Computed values

| compound | space group | system | theory | result |
|---|---|---|---|---|
| Sr₂Bi₂O₅ | No. 11 | at T = 600 K | r²SCAN | cubic-to-harmonic force ratio in percent at classical thermal displacements 27; percent of heat-carrying phonon scattering due to four-phonon processes 12; percentage of lattice thermal conductivity from wave-like tunnelling 19 |
| Ca3Al2As4 | C2/c | at 600 K | r²SCAN | cubic-to-harmonic force ratio in percent at classical thermal displacements 26; percent of heat-carrying phonon scattering due to four-phonon processes 26; percentage of lattice thermal conductivity from wave-like tunnelling 28 |
| CrSbTe | P213 | at 600 K | r²SCAN | cubic-to-harmonic force ratio in percent at classical thermal displacements 24; percent of heat-carrying phonon scattering due to four-phonon processes 13; percentage of lattice thermal conductivity from wave-like tunnelling 2 |
| Sm2SiO4Se | Pbcm | at 300 K | r²SCAN | cubic-to-harmonic force ratio in percent at classical thermal displacements 14; percent of heat-carrying phonon scattering due to four-phonon processes 5; percentage of lattice thermal conductivity from wave-like tunnelling 9 |
| VO2F | Pnma | at 600 K | r²SCAN+rVV10 | cubic-to-harmonic force ratio in percent at classical thermal displacements 22; percent of heat-carrying phonon scattering due to four-phonon processes 27; percentage of lattice thermal conductivity from wave-like tunnelling 19 |
| Sr2Ga2S5 | Pbca | at 300 K | r²SCAN | cubic-to-harmonic force ratio in percent at classical thermal displacements 18; percent of heat-carrying phonon scattering due to four-phonon processes 6; percentage of lattice thermal conductivity from wave-like tunnelling 19 |
| B35 FeGe | - | at T = 300 K | r²SCAN | cubic-to-harmonic force ratio in percent at classical thermal displacements 16; percent of heat-carrying phonon scattering due to four-phonon processes 8; percentage of lattice thermal conductivity from wave-like tunnelling 3 |
| CuMg4O5 | C2/m | at 300 K | r²SCAN | cubic-to-harmonic force ratio in percent at classical thermal displacements 14; percent of heat-carrying phonon scattering due to four-phonon processes 9; percentage of lattice thermal conductivity from wave-like tunnelling 4 |
| BaPdO₂ | No. 63 | at T = 300 K | r²SCAN | cubic-to-harmonic force ratio in percent at classical thermal displacements 17; percent of heat-carrying phonon scattering due to four-phonon processes 6; percentage of lattice thermal conductivity from wave-like tunnelling 2 |
| half-Heusler ErAuSn | F-43m | at 600 K | r²SCAN | cubic-to-harmonic force ratio in percent at classical thermal displacements 23; percent of heat-carrying phonon scattering due to four-phonon processes 12; percentage of lattice thermal conductivity from wave-like tunnelling 2 |
| Sr2OTe | P4/nmm | at 300 K | r²SCAN+rVV10 | cubic-to-harmonic force ratio in percent at classical thermal displacements 18; percent of heat-carrying phonon scattering due to four-phonon processes 14; percentage of lattice thermal conductivity from wave-like tunnelling 3 |
| CoSO₄·H₂O | No. 15 | at T = 300 K | r²SCAN+U | cubic-to-harmonic force ratio in percent at classical thermal displacements 15 |
| Sr₂AgBiO₆ | No. 14 | at T = 600 K | r²SCAN | cubic-to-harmonic force ratio in percent at classical thermal displacements 26; percent of heat-carrying phonon scattering due to four-phonon processes 12; percentage of lattice thermal conductivity from wave-like tunnelling 21 |
| Sr₄OBr₆ | No. 186 | at T = 600 K | r²SCAN+rVV10 | cubic-to-harmonic force ratio in percent at classical thermal displacements 29; percent of heat-carrying phonon scattering due to four-phonon processes 18; percentage of lattice thermal conductivity from wave-like tunnelling 47 |
| BaSn(PO₄)₂ | No. 147 | at T = 600 K | r²SCAN | cubic-to-harmonic force ratio in percent at classical thermal displacements 19; percent of heat-carrying phonon scattering due to four-phonon processes 26; percentage of lattice thermal conductivity from wave-like tunnelling 31 |
| CaNb₂O₆ | No. 12 | at T = 300 K | r²SCAN | cubic-to-harmonic force ratio in percent at classical thermal displacements 14; percent of heat-carrying phonon scattering due to four-phonon processes 6; percentage of lattice thermal conductivity from wave-like tunnelling 5 |
| Ba3Zn5In2O11 | F-43m | at 600 K | r²SCAN | cubic-to-harmonic force ratio in percent at classical thermal displacements 29; percent of heat-carrying phonon scattering due to four-phonon processes 10; percentage of lattice thermal conductivity from wave-like tunnelling 35 |
| ZnCr5Se8 | F-43m | at 600 K | r²SCAN | cubic-to-harmonic force ratio in percent at classical thermal displacements 27; percent of heat-carrying phonon scattering due to four-phonon processes 10; percentage of lattice thermal conductivity from wave-like tunnelling 10 |
| CuGe₂P₃ | No. 9 | at T = 300 K | r²SCAN | cubic-to-harmonic force ratio in percent at classical thermal displacements 16; percent of heat-carrying phonon scattering due to four-phonon processes 9 |
| BaNdCuO₂(BO₃) | No. 100 | at T = 300 K | r²SCAN | cubic-to-harmonic force ratio in percent at classical thermal displacements 15; percent of heat-carrying phonon scattering due to four-phonon processes 14; percentage of lattice thermal conductivity from wave-like tunnelling 10 |
| glaucochroite (CaMnSiO₄) | - | at T = 600 K | r²SCAN+U | cubic-to-harmonic force ratio in percent at classical thermal displacements 20; percent of heat-carrying phonon scattering due to four-phonon processes 12; percentage of lattice thermal conductivity from wave-like tunnelling 22 |
| La₂MgNiO₆ | No. 148 | at T = 300 K | r²SCAN+U | cubic-to-harmonic force ratio in percent at classical thermal displacements 13; percent of heat-carrying phonon scattering due to four-phonon processes 16; percentage of lattice thermal conductivity from wave-like tunnelling 12 |
| RbLaO2 | R-3m | at 600 K | r²SCAN | cubic-to-harmonic force ratio in percent at classical thermal displacements 27; percent of heat-carrying phonon scattering due to four-phonon processes 23; percentage of lattice thermal conductivity from wave-like tunnelling 12 |
| ThTe₃ | No. 11 | at T = 600 K | r²SCAN+rVV10 | cubic-to-harmonic force ratio in percent at classical thermal displacements 28; percent of heat-carrying phonon scattering due to four-phonon processes 25; percentage of lattice thermal conductivity from wave-like tunnelling 8 |
| Fe₁₂O₁₃ | No. 1 | at T = 300 K | r²SCAN+U | cubic-to-harmonic force ratio in percent at classical thermal displacements 19; percent of heat-carrying phonon scattering due to four-phonon processes 5 |
| BiAsSe | No. 62 | at T = 600 K | r²SCAN+rVV10 | cubic-to-harmonic force ratio in percent at classical thermal displacements 26; percent of heat-carrying phonon scattering due to four-phonon processes 20; percentage of lattice thermal conductivity from wave-like tunnelling 8 |
| Cu₂ZnO₄ | No. 160 | at T = 600 K | r²SCAN | cubic-to-harmonic force ratio in percent at classical thermal displacements 27; percent of heat-carrying phonon scattering due to four-phonon processes 9; percentage of lattice thermal conductivity from wave-like tunnelling 8 |
| Ba₂MgAs₂ | No. 36 | at T = 600 K | r²SCAN+rVV10 | cubic-to-harmonic force ratio in percent at classical thermal displacements 25; percent of heat-carrying phonon scattering due to four-phonon processes 9; percentage of lattice thermal conductivity from wave-like tunnelling 11 |
| Sr8RhSi2O14 | C2 | at 300 K | r²SCAN | cubic-to-harmonic force ratio in percent at classical thermal displacements 16; percent of heat-carrying phonon scattering due to four-phonon processes 23; percentage of lattice thermal conductivity from wave-like tunnelling 52 |
| Cu₂MnSnTe₄ | No. 121 | at T = 300 K | r²SCAN+rVV10 | cubic-to-harmonic force ratio in percent at classical thermal displacements 22; percent of heat-carrying phonon scattering due to four-phonon processes 19; percentage of lattice thermal conductivity from wave-like tunnelling 1 |
| MgCd3O4 | Cmmm | at 300 K | r²SCAN | cubic-to-harmonic force ratio in percent at classical thermal displacements 19; percent of heat-carrying phonon scattering due to four-phonon processes 10; percentage of lattice thermal conductivity from wave-like tunnelling 8 |
| rhombohedral Cr₂S₃ | - | at T = 300 K | r²SCAN | cubic-to-harmonic force ratio in percent at classical thermal displacements 16; percent of heat-carrying phonon scattering due to four-phonon processes 4; percentage of lattice thermal conductivity from wave-like tunnelling 1 |